DFT results

formula; symmetry; case; method; result
V3W3B8; Pmm2, no. 25; -; r²SCAN; "shear modulus 230 GPa; Young's modulus 557 GPa; Poisson's ratio σ 0.21; ρ 10.3 g/cm^3; bulk modulus (K) 319 GPa; Ranganathan–Ostoja-Starzewski anisotropy index 0.09"
Zr5NbC5(100) surface; C2/m, no. 12; 14.7-Å-thick slab; HSE; calculated E_gap 0.0 eV
Cs2HgO2; I4/mmm, no. 139; -; r2SCAN+rVV10; "shear modulus 10.0 GPa; Young's modulus 26.8 GPa; Poisson's ratio σ 0.34; ρ 6.04 g/cm^3; bulk modulus (K) 27.2 GPa; Ranganathan–Ostoja-Starzewski anisotropy index 1.2"
double perovskite Sr2NdSbO6; -; -; r²SCAN; atomic volume 15 Å^3/atom
CaPdAl; Pbcm, no. 57; -; r²SCAN; "plasma energy ħω_p along a 2.4 eV; plasma frequency along the b axis 5.0 eV; Drude plasma energy ħω_p in the c direction 3.6 eV"
Ca4N2S; Cmcm, no. 63; -; r²SCAN; "frequency of the highest phonon mode 538 cm⁻¹; highest longitudinal-optic mode frequency at the Brillouin zone centre 538 cm⁻¹; average phonon frequency ⟨ω⟩ 246 cm⁻¹; Debye temperature from the first moment of the phonon density of states 473 K; maximum phonon gap width Δω_max 0 cm⁻¹; zero-point energy 45.8 meV atom⁻¹"
HfTiNb; P-3m1, no. 164; -; r²SCAN; "nearest-neighbour bond length d(Ti–Nb) 2.75 Å; minimum Hf–Hf interatomic distance 2.97 Å"
GeSi10C5; P3m1, no. 156; pressurized to 4 GPa; r²SCAN; "ρ 3.461 g/cm^3; average nearest-neighbour interatomic distance 2.027 Å; shortest bond length from Ge to its first coordination sphere 1.868 Å; longest Ge bond length in the first coordination shell 1.868 Å; ΔV/V_0 -14.73 %"